DFT results

ZrSiO4 (space group No. 119) by PBE → volume of the conventional unit cell (12 atoms) 140.3 Å³